Ag₂MgCa₂ (space group P4/mbm, no. 127) by r2SCAN meta-GGA -> volume of the conventional unit cell (Z = 2) 257.9 Å³
AlCr (space group Pm3̄m, no. 221) by DFT-LDA (remark: not the ground state) -> volume of the conventional unit cell (Z = 1) 26.12 Å³
BaSiO3 (space group R-3m) by r2SCAN meta-GGA -> volume of the conventional unit cell (hexagonal axes) 532.8 Å³, number of atoms in the cell 45, volume per atom 11.84 Å³
Ga₂MgGe₂ (space group I4/mmm, no. 139) by MACE-MPA-0 (machine-learned potential) -> volume of the conventional unit cell 210.0 Å³, number of formula units Z 2
ScLiBr₄ (space group Cmmm, no. 65) by DFT-LDA -> volume of the conventional unit cell (12 atoms) 302.7 Å³, volume per atom 25.23 Å³
AlMo₂ (space group Fmmm, no. 69) by DFT (PBEsol) -> volume of the conventional unit cell 181.6 Å³, number of atoms in the cell 12
SrRb₂Cl₄ (space group Pbam, no. 55) by r2SCAN meta-GGA -> volume of the conventional unit cell 482.9 Å³, number of atoms in the cell 14
ZnK₂SiO₄ (space group Pca2₁, no. 29) by HSE06 hybrid DFT -> volume of the conventional unit cell 931.8 Å³, number of formula units Z 8, volume per atom 14.56 Å³
vacancy-ordered double perovskite PdRb₂Br₆ by DFT (PBEsol) -> volume of the conventional unit cell 1099 Å³, number of atoms in the cell 36
RuPd2NiSi4 (space group Pm) by SevenNet-l3i5 (machine-learned potential) -> volume of the conventional unit cell 225.3 Å³, number of formula units Z 2
SnCu₂Tl₂S₄ (space group Ibam, no. 72) by rVV10 -> volume of the conventional unit cell 848.5 Å³, number of formula units Z 4, volume per atom 23.57 Å³
SnRuZrMg (space group F4̄3m, no. 216) by SevenNet-l3i5 (machine-learned potential) -> volume of the conventional unit cell (Z = 4) 307.9 Å³
SnGeSi₂O₈ (space group P3m1, no. 156) by MACE-MPA-0 (machine-learned potential) -> volume of the conventional unit cell 251.8 Å³, number of formula units Z 1
ordered Sc₀.₅In₀.₂₅Al₀.₂₅N (space group Pm, no. 6) by r2SCAN meta-GGA -> volume of the conventional unit cell 108.4 Å³, number of atoms in the cell 8
RuGa₂OS₂ (space group P2₁/c, no. 14) by r²SCAN+rVV10 -> volume of the conventional unit cell 407.0 Å³, number of formula units Z 4
WHfC (space group P3m1, no. 156) by DFT-LDA -> volume of the conventional unit cell 40.52 Å³, number of formula units Z 1, volume per atom 13.51 Å³
PbCdRb₂Te₄ (space group I4̄2m, no. 121) by PET-OMAD-S (machine-learned potential) -> volume of the conventional unit cell 568.4 Å³, number of formula units Z 2
PbAt2 (space group Cmc21) by rVV10 -> volume of the conventional unit cell (12 atoms) 542.8 Å³, volume per atom 45.23 Å³
MoZrN2 (space group P4/mmm) by RPBE -> volume of the conventional unit cell 45.05 Å³, number of atoms in the cell 4, volume per atom 11.26 Å³
InRuCaBaO₆ (space group F4̄3m, no. 216) by rVV10 (remark: not the ground state) -> volume of the conventional unit cell (40 atoms) 553.8 Å³
Al₂InN₃ (space group Cmc2₁, no. 36) by HSEsol -> volume of the conventional unit cell 278.9 Å³, number of atoms in the cell 24, volume per atom 11.62 Å³
LaKO₂ (space group P6₃/mmc, no. 194) by SevenNet-l3i5 (machine-learned potential) -> volume of the conventional unit cell 152.3 Å³, number of atoms in the cell 8, volume per atom 19.03 Å³
Sn₃Cu₂Pr₂ (space group Cmcm, no. 63) by r2SCAN meta-GGA -> volume of the conventional unit cell (28 atoms) 659.7 Å³
cubic BaZrO3 (space group Pm-3m) by DFT (PBE) -> volume of the conventional unit cell 75.69 Å³, number of atoms in the cell 5